Simulation summary

Q: What does r2SCAN+U give for MgMnF5 (No. 14)?
A: The EFG Vzz (Mg) is 0.98 ×10²¹ V/m², the EFG asymmetry parameter η at the Mg site is 0.21, the Mg quadrupolar coupling constant CQ (absolute value) is 4.69 MHz, the highest Mg NQR frequency is 1.40 MHz, the EFG Vzz (Mn) is -5.53 ×10²¹ V/m² and the EFG asymmetry parameter η at the Mn site is 0.15.

Task: estimate the DFT-r2SCAN result for MnAu6Ge (I4/mmm).
Answer: EFG Vzz (Mn) -1.78 ×10²¹ V/m², EFG asymmetry parameter η at the Mn site 0.00, Mn quadrupolar coupling constant CQ (absolute value) 14.2 MHz, highest Mn NQR frequency 4.27 MHz, EFG Vzz (Ge) -2.72 ×10²¹ V/m² and EFG asymmetry parameter η at the Ge site 0.00

Task: estimate the DFT-r2SCAN result for Zr2Fe2Ir2GaAl (No. 115).
Answer: EFG Vzz (Al) -0.11 ×10²¹ V/m², EFG asymmetry parameter η at the Al site 0.00, Al quadrupolar coupling constant CQ (absolute value) 0.391 MHz and highest Al NQR frequency 0.117 MHz

Task: estimate the DFT-r2SCAN result for LaNbSn (No. 129).
Answer: EFG Vzz (La) -2.05 ×10²¹ V/m², EFG asymmetry parameter η at the La site 0.00, La quadrupolar coupling constant CQ (absolute value) 10.2 MHz, highest La NQR frequency 2.19 MHz, EFG Vzz (Nb) 1.29 ×10²¹ V/m² and EFG asymmetry parameter η at the Nb site 0.00